Simulation summary

With r²SCAN, we obtain for Cr₃P₂ (chromium(II) phosphide) in Pnma a Cr 3d projected DOS at the Fermi level (states/eV per Cr atom) of 0.37 and a P 3p projected DOS at the Fermi level (states/eV per P atom) of 0.12.
With r²SCAN, we obtain for Ti3Bi2 in R-3m a Ti 3d projected DOS at the Fermi level (states/eV per Ti atom) of 0.71, a Bi 6s projected DOS at the Fermi level (states/eV per Bi atom) of 0.009 and a Bi 6p projected DOS at the Fermi level (states/eV per Bi atom) of 0.17.
With r²SCAN, we obtain for MgCo4In6 in I-42m a Co 3d projected DOS at the Fermi level (states/eV per Co atom) of 0.41, an In 5s projected DOS at the Fermi level (states/eV per In atom) of 0.021 and an In 5p projected DOS at the Fermi level (states/eV per In atom) of 0.11.
With r²SCAN, we obtain for NiAu3As8 in R-3 a Ni 3d projected DOS at the Fermi level (states/eV per Ni atom) of 0.64, an Au 5d projected DOS at the Fermi level (states/eV per Au atom) of 0.21, an As 4s projected DOS at the Fermi level (states/eV per As atom) of 0.065 and an As 4p projected DOS at the Fermi level (states/eV per As atom) of 0.38.
Calculations on CaScHfPt2 in I-4m2 with r²SCAN yield a Ca 3d projected DOS at the Fermi level (states/eV per Ca atom) of 0.42, a Sc 3d projected DOS at the Fermi level (states/eV per Sc atom) of 0.83, a Hf 5d projected DOS at the Fermi level (states/eV per Hf atom) of 1.25 and a Pt 5d projected DOS at the Fermi level (states/eV per Pt atom) of 0.12.
With r²SCAN, we obtain for La3Zn7Ga4 in C2/m a La 5d projected DOS at the Fermi level (states/eV per La atom) of 0.49, a La 4f projected DOS at the Fermi level (states/eV per La atom) of 0.074, a Zn 3d projected DOS at the Fermi level (states/eV per Zn atom) of 0.008, a Ga 4s projected DOS at the Fermi level (states/eV per Ga atom) of 0.025 and a Ga 4p projected DOS at the Fermi level (states/eV per Ga atom) of 0.27.
With r²SCAN, we obtain for Sc₄AuSnN₂ in P6̄m2 a Sc 3d projected DOS at the Fermi level (states/eV per Sc atom) of 0.52, an Au 5d projected DOS at the Fermi level (states/eV per Au atom) of 0.090, a Sn 5s projected DOS at the Fermi level (states/eV per Sn atom) of 0.020, a Sn 5p projected DOS at the Fermi level (states/eV per Sn atom) of 0.21 and a N 2p projected DOS at the Fermi level (states/eV per N atom) of 0.031.
Calculations on La2Pd3AuSb4 in P-4m2 with r²SCAN yield a La 5d projected DOS at the Fermi level (states/eV per La atom) of 0.35, a La 4f projected DOS at the Fermi level (states/eV per La atom) of 0.12, a Pd 4d projected DOS at the Fermi level (states/eV per Pd atom) of 0.22, an Au 5d projected DOS at the Fermi level (states/eV per Au atom) of 0.078, a Sb 5s projected DOS at the Fermi level (states/eV per Sb atom) of 0.036 and a Sb 5p projected DOS at the Fermi level (states/eV per Sb atom) of 0.30.
With r²SCAN, we obtain for Sc₄Mg₃In in R3̄m a Sc 3d projected DOS at the Fermi level (states/eV per Sc atom) of 1.59, an In 5s projected DOS at the Fermi level (states/eV per In atom) of 0.004 and an In 5p projected DOS at the Fermi level (states/eV per In atom) of 0.18.
With r²SCAN+rVV10, we obtain for PtSnTe₄ in P2/m a Pt 5d projected DOS at the Fermi level (states/eV per Pt atom) of 0.17, a Sn 5s projected DOS at the Fermi level (states/eV per Sn atom) of 0.13, a Sn 5p projected DOS at the Fermi level (states/eV per Sn atom) of 0.050, a Te 5s projected DOS at the Fermi level (states/eV per Te atom) of 0.012 and a Te 5p projected DOS at the Fermi level (states/eV per Te atom) of 0.24.
With r²SCAN, we obtain for BaCu₅Si₂ in Immm a Ba 5d projected DOS at the Fermi level (states/eV per Ba atom) of 0.55, a Cu 3d projected DOS at the Fermi level (states/eV per Cu atom) of 0.087 and a Si 3p projected DOS at the Fermi level (states/eV per Si atom) of 0.33.
With r²SCAN, we obtain for Zr₃Zn₃N in Fd3̄m a Zr 4d projected DOS at the Fermi level (states/eV per Zr atom) of 0.99, a Zn 3d projected DOS at the Fermi level (states/eV per Zn atom) of 0.016 and a N 2p projected DOS at the Fermi level (states/eV per N atom) of 0.060.
Calculations on KMg3In2 in Immm with r²SCAN yield an In 5s projected DOS at the Fermi level (states/eV per In atom) of 0.051 and an In 5p projected DOS at the Fermi level (states/eV per In atom) of 1.35.
Calculations on La₅Al₂Ge₂ in Cmce with r²SCAN yield a La 5d projected DOS at the Fermi level (states/eV per La atom) of 0.44, a La 4f projected DOS at the Fermi level (states/eV per La atom) of 0.062, an Al 3p projected DOS at the Fermi level (states/eV per Al atom) of 0.57, a Ge 4s projected DOS at the Fermi level (states/eV per Ge atom) of 0.005 and a Ge 4p projected DOS at the Fermi level (states/eV per Ge atom) of 0.31.
Calculations on BaMg₃Pt in Pm3̄m with r²SCAN yield a Ba 5d projected DOS at the Fermi level (states/eV per Ba atom) of 1.24 and a Pt 5d projected DOS at the Fermi level (states/eV per Pt atom) of 0.10.
With r²SCAN+rVV10, we obtain for Ca₂PtBi in P4/mmm a Ca 3d projected DOS at the Fermi level (states/eV per Ca atom) of 0.18, a Pt 5d projected DOS at the Fermi level (states/eV per Pt atom) of 0.091, a Bi 6s projected DOS at the Fermi level (states/eV per Bi atom) of 0.029 and a Bi 6p projected DOS at the Fermi level (states/eV per Bi atom) of 0.36.